Q: What does DFT-r2SCAN give for Y$_{3}$Mg$_{3}$Ir$_{2}$Cu (P$\bar{6}$2m)?
A: The average atomic basin volume of yttrium from Bader analysis is 16.3 Å^3, the average atomic basin volume of magnesium from Bader analysis is 7.5 Å^3, the average atomic basin volume of iridium from Bader analysis is 38.2 Å^3 and the average atomic basin volume of copper from Bader analysis is 37.6 Å^3.

Task: estimate the r2SCAN+U+rVV10 result for NaNiCl4 (P-1, #2).
Answer: m$_{dh}$* 3.8 m_e, valence band effective density of states N$_{v}$ at room temperature 1.8e+20 cm^-3 and energy separation to the next valence band of the same spin 0.09 eV